r2SCAN gives Ti2FeNiSb2 (space group R3m) a hole Fröhlich coupling constant of 0.354, a h⁺ polaron binding energy of 14 meV, a polaron mass for holes of 1.3 m_0 and an average LO phonon energy of 41 meV. r2SCAN predicts that BiCuW2O8 (space group P-1, #2) has a hole Fröhlich coupling constant of 5.96 and an average LO phonon energy of 47 meV. r²SCAN+rVV10 and r²SCAN gives erbium chloride (ErCl3) (space group C2/m, #12) a hole Fröhlich coupling constant of 5.72 and an average LO phonon energy of 29 meV. r2SCAN gives La3BeInS7 (space group P6_3, #173) a hole Fröhlich coupling constant of 2.16, a h⁺ polaron binding energy of 76 meV and an average LO phonon energy of 34 meV.